Computed values

Within HSE06, AuAgCl6 (space group P312) is found to have a unit cell volume of 199.1 Å³ and a number of atoms in the cell of 8. Within TM, ScAsSb (space group P4/nmm) is found to have a volume of the conventional unit cell (Z = 2) of 130.9 Å³. Within PBEsol, Sr2GaVO6 (space group P4/mmm) is found to have a cell volume (Z = 1) of 114.4 Å³. face-centered cubic Sb was studied in PBEsol, where its volume of the unit cell equals 104.0 Å³ and its number of atoms in the cell equals 4. Ba2NiTiO6 (space group P-3m1) was studied in r²SCAN+rVV10, where its unit-cell volume equals 137.0 Å³, its number of formula units Z equals 1 and its volume per atom equals 13.70 Å³. Within LDA, Rb2NaRhI2Br4 (space group C2/m) is found to have a volume of the conventional unit cell of 623.1 Å³ and a number of formula units Z of 2. Mn4AlSnGe (space group P4/nmm) was studied in r2SCAN, where its unit cell volume (Z = 4) equals 438.5 Å³ and its volume per atom equals 15.66 Å³. Within r2SCAN, TiNiGa (space group P-6m2) is found to have a unit cell volume (Z = 1) of 41.31 Å³ and a volume per atom of 13.77 Å³.